HSE06 + SOC predicts that electrons in Sb2Te3 (C2/m) has a peak thermoelectric power factor per relaxation time at 300 K of 8.9 ×10¹⁰ W/(m K² s), a peak thermoelectric power factor per relaxation time at 600 K of 20 ×10¹⁰ W/(m K² s) and a peak thermoelectric power factor per relaxation time at 900 K of 29 ×10¹⁰ W/(m K² s).
r²SCAN + SOC gives hole-type charge carriers in β-TeI (No. 12) (remark: The undoped crystal's own electrons and holes change the coefficient by 10 μV/K or more up to 10¹⁸ per cm³ at 600 K and up to 10¹⁹ at 900 K, and the second set's often at heavier doping and lower temperature too. Those values, of which some even have their sign reversed, hang on the gap, and on giving electrons and holes the same relaxation time. r2SCAN usually makes a gap too narrow) a peak thermoelectric power factor per relaxation time at 300 K of 9.0 ×10¹⁰ W/(m K² s), a peak thermoelectric power factor per relaxation time at 600 K of 19 ×10¹⁰ W/(m K² s) and a peak thermoelectric power factor per relaxation time at 900 K of 25 ×10¹⁰ W/(m K² s).
r²SCAN + SOC predicts that negative charge carriers (e⁻) in rhombohedral lithium nitrate (LiNO3) (R-3c) has a peak thermoelectric power factor per relaxation time at 300 K of 12 ×10¹⁰ W/(m K² s), a peak thermoelectric power factor per relaxation time at 600 K of 25 ×10¹⁰ W/(m K² s) and a peak thermoelectric power factor per relaxation time at 900 K of 32 ×10¹⁰ W/(m K² s).
HSE06 + SOC gives hole-type charge carriers in LiN<sub>3</sub> (No. 12) a peak thermoelectric power factor per relaxation time at 300 K of 11 ×10¹⁰ W/(m K² s), a peak thermoelectric power factor per relaxation time at 600 K of 36 ×10¹⁰ W/(m K² s) and a peak thermoelectric power factor per relaxation time at 900 K of 62 ×10¹⁰ W/(m K² s).
HSE06 + SOC predicts that holes in ScVO4 (P2/c) has a peak thermoelectric power factor per relaxation time at 300 K of 11 ×10¹⁰ W/(m K² s), a peak thermoelectric power factor per relaxation time at 600 K of 26 ×10¹⁰ W/(m K² s) and a peak thermoelectric power factor per relaxation time at 900 K of 41 ×10¹⁰ W/(m K² s).
HSE06 + SOC gives n-type carriers in GaSe<sub>2</sub> (No. 2) a largest ratio of power factor to scattering time at 300 K with a thermopower of at least 100 μV/K in magnitude of 3.8 ×10¹⁰ W/(m K² s) and a largest ratio of power factor to scattering time at 600 K with a thermopower of at least 100 μV/K in magnitude of 20 ×10¹⁰ W/(m K² s).
HSE06 + SOC predicts that n-type carriers in Cu<sub>2</sub>InGaTe<sub>2</sub>Se<sub>2</sub> (No. 5) has a largest ratio of power factor to scattering time at 300 K with a thermopower of at least 100 μV/K in magnitude of 1.2 ×10¹⁰ W/(m K² s), a largest ratio of power factor to scattering time at 600 K with a thermopower of at least 100 μV/K in magnitude of 3.3 ×10¹⁰ W/(m K² s) and a largest ratio of power factor to scattering time at 900 K with a thermopower of at least 100 μV/K in magnitude of 16 ×10¹⁰ W/(m K² s).
HSE06 + SOC predicts that n-type carriers in CaAlSiN<sub>3</sub> (No. 4) has a peak thermoelectric power factor per relaxation time at 300 K of 5.3 ×10¹⁰ W/(m K² s), a peak thermoelectric power factor per relaxation time at 600 K of 14 ×10¹⁰ W/(m K² s) and a peak thermoelectric power factor per relaxation time at 900 K of 32 ×10¹⁰ W/(m K² s).
HSE06 + SOC gives hole-type charge carriers in HgZn<sub>3</sub>S<sub>4</sub> (No. 215) a peak thermoelectric power factor per relaxation time at 300 K of 17 ×10¹⁰ W/(m K² s), a peak thermoelectric power factor per relaxation time at 600 K of 50 ×10¹⁰ W/(m K² s) and a peak thermoelectric power factor per relaxation time at 900 K of 86 ×10¹⁰ W/(m K² s).
HSE06 + SOC predicts that electrons in Hg4Te3S (P-4m2) has a largest ratio of power factor to scattering time at 300 K with a thermopower of at least 100 μV/K in magnitude of 0.99 ×10¹⁰ W/(m K² s).
r²SCAN + SOC predicts that hole-type charge carriers in LuAsSe (No. 62) (remark: The undoped crystal's own electrons and holes change the coefficient by 10 μV/K or more up to 10¹⁹ per cm³ at 300 K, up to 10²⁰ at 600 K and up to 10²⁰ at 900 K, and the second set's often at heavier doping and lower temperature too. Those values, of which some even have their sign reversed, hang on the gap, and on giving electrons and holes the same relaxation time. r2SCAN usually makes a gap too narrow) has a peak thermoelectric power factor per relaxation time at 300 K of 11 ×10¹⁰ W/(m K² s), a peak thermoelectric power factor per relaxation time at 600 K of 36 ×10¹⁰ W/(m K² s) and a peak thermoelectric power factor per relaxation time at 900 K of 59 ×10¹⁰ W/(m K² s).
HSE06 + SOC predicts that hole-type charge carriers in SrYAgS<sub>3</sub> (No. 12) has a peak thermoelectric power factor per relaxation time at 300 K of 6.8 ×10¹⁰ W/(m K² s), a peak thermoelectric power factor per relaxation time at 600 K of 12 ×10¹⁰ W/(m K² s) and a peak thermoelectric power factor per relaxation time at 900 K of 16 ×10¹⁰ W/(m K² s).
HSE06 + SOC predicts that n-type carriers in CuZn<sub>2</sub>AlS<sub>4</sub> (No. 121) has a largest ratio of power factor to scattering time at 600 K with a thermopower of at least 100 μV/K in magnitude of 5.3 ×10¹⁰ W/(m K² s) and a largest ratio of power factor to scattering time at 900 K with a thermopower of at least 100 μV/K in magnitude of 11 ×10¹⁰ W/(m K² s).
r²SCAN + SOC gives electrons in AsS2 (C2) a largest ratio of power factor to scattering time at 300 K with a thermopower of at least 100 μV/K in magnitude of 8.4 ×10¹⁰ W/(m K² s).
r²SCAN + SOC gives n-type carriers in triclinic RbNbO<sub>3</sub> (remark: The electrons are so heavy that they may hop rather than move in bands, which the calculation assumes) a peak thermoelectric power factor per relaxation time at 300 K of 4.2 ×10¹⁰ W/(m K² s), a peak thermoelectric power factor per relaxation time at 600 K of 7.2 ×10¹⁰ W/(m K² s) and a peak thermoelectric power factor per relaxation time at 900 K of 8.4 ×10¹⁰ W/(m K² s).
HSE06 + SOC gives hole-type charge carriers in GeSi<sub>3</sub>O<sub>8</sub> (No. 154) (remark: The holes are so heavy that they may hop rather than move in bands, which the calculation assumes) a peak thermoelectric power factor per relaxation time at 600 K of 12 ×10¹⁰ W/(m K² s) and a peak thermoelectric power factor per relaxation time at 900 K of 12 ×10¹⁰ W/(m K² s).
HSE06 + SOC predicts that hole-type charge carriers in BaAl<sub>2</sub>Ge<sub>2</sub> (No. 62) has a peak thermoelectric power factor per relaxation time at 300 K of 5.5 ×10¹⁰ W/(m K² s), a peak thermoelectric power factor per relaxation time at 600 K of 14 ×10¹⁰ W/(m K² s) and a peak thermoelectric power factor per relaxation time at 900 K of 22 ×10¹⁰ W/(m K² s).
HSE06 + SOC gives holes in Y4C7 (P21/c) a peak thermoelectric power factor per relaxation time at 300 K of 6.9 ×10¹⁰ W/(m K² s).
r²SCAN + SOC predicts that hole-type charge carriers in cubic TiS<sub>2</sub> (No. 227) (remark: The undoped crystal's own electrons and holes change the coefficient by 10 μV/K or more up to 10¹⁹ per cm³ at 300 K, up to 10²⁰ at 600 K and up to 10²⁰ at 900 K, and the second set's often at heavier doping and lower temperature too. Those values, of which some even have their sign reversed, hang on the gap, and on giving electrons and holes the same relaxation time. r2SCAN usually makes a gap too narrow. HSE06 gives these bands a gap of 0.23 eV) has a peak thermoelectric power factor per relaxation time at 300 K of 11 ×10¹⁰ W/(m K² s), a peak thermoelectric power factor per relaxation time at 600 K of 34 ×10¹⁰ W/(m K² s) and a peak thermoelectric power factor per relaxation time at 900 K of 57 ×10¹⁰ W/(m K² s).
r²SCAN + SOC predicts that holes in SrCaO2 (P4/mmm) has a peak thermoelectric power factor per relaxation time at 300 K of 42 ×10¹⁰ W/(m K² s), a peak thermoelectric power factor per relaxation time at 600 K of 100 ×10¹⁰ W/(m K² s) and a peak thermoelectric power factor per relaxation time at 900 K of 140 ×10¹⁰ W/(m K² s).
r²SCAN + SOC predicts that n-type carriers in Cu<sub>3</sub>VSeS<sub>3</sub> (No. 160) (remark: The undoped crystal's own electrons and holes change the coefficient by 10 μV/K or more up to 10¹⁹ per cm³ at 900 K, and the second set's often at heavier doping and lower temperature too. Those values, of which some even have their sign reversed, hang on the gap, and on giving electrons and holes the same relaxation time. r2SCAN usually makes a gap too narrow. HSE06 gives these bands a gap of 1.88 eV) has a peak thermoelectric power factor per relaxation time at 300 K of 15 ×10¹⁰ W/(m K² s), a peak thermoelectric power factor per relaxation time at 600 K of 25 ×10¹⁰ W/(m K² s) and a peak thermoelectric power factor per relaxation time at 900 K of 28 ×10¹⁰ W/(m K² s).
r²SCAN + SOC predicts that n-type carriers in YCuSnSeS<sub>2</sub> (No. 63) (remark: The undoped crystal's own electrons and holes change the coefficient by 10 μV/K or more up to 10¹⁸ per cm³ at 900 K, and the second set's often at heavier doping and lower temperature too. Those values hang on the gap, and on giving electrons and holes the same relaxation time. r2SCAN usually makes a gap too narrow) has a peak thermoelectric power factor per relaxation time at 300 K of 15 ×10¹⁰ W/(m K² s), a peak thermoelectric power factor per relaxation time at 600 K of 30 ×10¹⁰ W/(m K² s) and a peak thermoelectric power factor per relaxation time at 900 K of 46 ×10¹⁰ W/(m K² s).
HSE06 + SOC predicts that hole-type charge carriers in AgInZrS<sub>4</sub> (No. 74) has a peak thermoelectric power factor per relaxation time at 300 K of 26 ×10¹⁰ W/(m K² s), a peak thermoelectric power factor per relaxation time at 600 K of 49 ×10¹⁰ W/(m K² s) and a peak thermoelectric power factor per relaxation time at 900 K of 62 ×10¹⁰ W/(m K² s).
HSE06 + SOC gives hole-type charge carriers in hexagonal perovskite RbMgH<sub>3</sub> a peak thermoelectric power factor per relaxation time at 300 K of 12 ×10¹⁰ W/(m K² s), a peak thermoelectric power factor per relaxation time at 600 K of 30 ×10¹⁰ W/(m K² s) and a peak thermoelectric power factor per relaxation time at 900 K of 40 ×10¹⁰ W/(m K² s).